Calculated properties

Calculations on K3YNp2S6 (space group C2/m) with r²SCAN+rVV10 yield an effective mass of electrons along the crystallographic b axis of 0.34 m_e, an a-axis electron effective mass of 0.34 m_e and a conduction-band effective mass normal to the (001) plane of 0.76 m_e.

Calculations on Cs2Li2RhO4 (space group Immm) with r²SCAN yield an electron mass parallel to the c-axis of 12 m_e, an a-axis electron effective mass of 14 m_e and an effective mass of electrons along the crystallographic b axis of 42 m_e.

With r²SCAN+rVV10, we obtain for C11H15N5OS2 (space group P-1) an electron effective mass along a direction 16° from [1−11] of 16 m_e and an electron effective mass along a direction 12° from [11−1] of 22 m_e.

Calculations on Cs3LiV2Cl9 (space group C2/m) with r²SCAN+U+rVV10 yield an electron effective mass along a direction 19° from [101] of 5.3 m_e.

Calculations on LiMgCoF6 (space group P42nm) with r²SCAN+U yield an electron eff. mass (ab plane) of 48 m_e.

With r²SCAN+rVV10, we obtain for RbLaZnS3 (space group Cmcm) an a-axis electron effective mass of 0.32 m_e, an electron mass parallel to the c-axis of 0.54 m_e and an effective mass of electrons along the crystallographic b axis of 1.9 m_e.

Calculations on NaCuZrSeS2 (space group Cmcm) with r²SCAN yield an a-axis electron effective mass of 0.31 m_e, an effective mass of electrons along the crystallographic b axis of 5.8 m_e and an electron mass parallel to the c-axis of 6.5 m_e.

With r²SCAN, we obtain for GdAuSe2 (space group P-421m) an electron eff. mass (ab plane) of 0.23 m_e and an electron mass parallel to the c-axis of 0.29 m_e.

With r²SCAN+rVV10, we obtain for RbGeClF2 (space group P21/m) an a-axis electron effective mass of 1.2 m_e, an effective mass of electrons along the crystallographic b axis of 2.2 m_e and a conduction-band effective mass normal to the (001) plane of 44 m_e.

With r²SCAN+U+rVV10, we obtain for RbPbCrCl6 (space group P312) an electron eff. mass (ab plane) of 16 m_e and an electron mass parallel to the c-axis of 13 m_e.

Calculations on β-CsSnBr3 with r²SCAN+rVV10 yield an electron eff. mass (ab plane) of 0.95 m_e and an electron mass parallel to the c-axis of 0.068 m_e.

Calculations on TaOBr2 (space group C2/m) with r²SCAN+rVV10 yield an effective mass of electrons along the crystallographic b axis of 0.42 m_e, an effective electron mass at 7° to the c direction of 1.2 m_e and an electron effective mass at 7° from the normal to the bc plane of 5.5 m_e.

With r²SCAN+U, we obtain for Li4Mn3Fe3Sb2O16 (space group P1) an electron effective mass at 11° from the normal to the bc plane of 2.6 m_e, an effective mass of electrons at an angle of 10° to the crystallographic b axis of 5.8 m_e and an electron m* at 3° relative to the a–b plane normal of 39 m_e.

Calculations on BiCmTe3 (space group R3m) with r²SCAN+rVV10 yield an electron eff. mass (ab plane) of 0.79 m_e and an electron mass parallel to the c-axis of 1.3 m_e.

With r²SCAN+rVV10, we obtain for C10H13BrO4S (space group P-1) an effective mass of electrons at an angle of 21° to the crystallographic b axis of 6.0 m_e, an electron effective mass along a direction 14° from [1−11] of 9.1 m_e and an electron effective mass at 25° from the normal to the bc plane of 17 m_e.

Calculations on RhOF (space group P21) with r²SCAN yield an electron mass parallel to the c-axis of 1.4 m_e, an effective mass of electrons along the crystallographic b axis of 2.5 m_e and a m_e* (⊥ bc) of 6.2 m_e.

With r²SCAN+U, we obtain for Ba2Cu2FeF12 (space group P-1) an electron effective mass along a direction 14° from [100] of 7.7 m_e and an electron effective mass along a direction 18° from [01−1] of 19 m_e.

With r²SCAN+U+rVV10, we obtain for Ba2MnCl6 (space group P21/c) an effective mass of electrons along the crystallographic b axis of 1.6 m_e, an electron effective mass along a direction 5° from [100] of 3.0 m_e and an electron m* at 5° relative to the a–b plane normal of 5.9 m_e.

With r²SCAN, we obtain for RbPmF4 (space group Pnma) an effective mass of electrons along the crystallographic b axis of 0.52 m_e, an a-axis electron effective mass of 0.63 m_e and an electron mass parallel to the c-axis of 0.83 m_e.

Calculations on Ca3Ga2N4 (space group C2/m) with r²SCAN yield an electron effective mass along a direction 13° from [101] of 0.21 m_e and an effective mass of electrons in the plane perpendicular to that direction of 0.43 m_e.

With r²SCAN+rVV10, we obtain for Ag3VTe4 (space group Pmn21) an electron mass parallel to the c-axis of 1.1 m_e, an effective mass of electrons along the crystallographic b axis of 2.2 m_e and an a-axis electron effective mass of 3.2 m_e.

With r²SCAN+rVV10, we obtain for C20H28S4 (space group P-1) a m_e* at 19° from the (010) plane normal of 0.78 m_e and an electron effective mass along a direction 19° from [100] of 1.9 m_e.

With r²SCAN+rVV10, we obtain for C15H12ClN3O5 (space group P21) an a-axis electron effective mass of 1.6 m_e and an effective mass of electrons along the crystallographic b axis of 5.1 m_e.

With r²SCAN, we obtain for K2Zn2Be2Si3O11 (space group Imma) an a-axis electron effective mass of 0.47 m_e, an effective mass of electrons along the crystallographic b axis of 0.56 m_e and an electron mass parallel to the c-axis of 0.62 m_e.